DFT results

hybrid DFT (HSE06) predicts that triclinic Cs₄Re₆(CN)₄S₉ (100) (P-1) (terminated by 2 N, with 2 Cs beneath, from the bulk band edges) has a surface ionization potential of 4.8 eV.
SevenNet-l3i5 (machine-learned potential) gives tetragonal Ir₂Ni (101) (I4/mmm) (10.4 Å film) a γ_surf of 2.4 J/m2.
hybrid DFT (HSE06) gives triclinic C₁₂H₁₁ClN₄O₄ (P-1) a calculated E_gap of 2.8 eV.
rVV10 gives Ba2AuSb (Fm-3m) (remark: doubtful: it includes the strain energy of another functional's geometry) an enthalpy of formation of -1.0 eV atom⁻¹.
hybrid DFT (HSE06) predicts that monoclinic InZn₂ (C2/m) has a lowest optical-branch frequency at the BZ center (negative for an imaginary mode) of 37.99 cm^-1.
r2SCAN+rVV10 with HSE06 band edges predicts that the La₂O₂S(01-11) (P-3m1)/GaP(110) (F-43m) interface has a valence band offset of La₂O₂S with respect to GaP of -0.891 eV and a conduction band offset of La₂O₂S with respect to GaP of 0.979 eV.
HSE06+SOC predicts that n-type conduction in orthorhombic vanadium dioxide fluoride (Pnma) has a thermoelectric power (TEP) at 300 K with doping of 1e+18 per cubic centimetre of -693 μV K⁻¹, a thermoelectric power (TEP) at 300 K with doping of 1e+19 per cubic centimetre of -495 μV K⁻¹, a thermoelectric power (TEP) at 300 K with doping of 1e+20 per cubic centimetre of -300 μV K⁻¹ and a thermoelectric power (TEP) at 300 K with doping of 1e+21 per cubic centimetre of -129 μV K⁻¹.
DFT (r2SCAN) gives monoclinic Ag₆ZnIn₃ (P2₁/m) a Drude plasma frequency of 6.76 eV, an rms band velocity at the Fermi level of 11.2 ×10⁵ m/s, a ρλ of 12.4 ×10⁻¹⁶ Ω m², a lowest free-carrier plasma energy of 6.40 eV, a maximum plasma frequency of 7.25 eV and a product of bulk resistivity and mean free path (ρ0λ) along the optimal axis of 11.0 ×10⁻¹⁶ Ω m².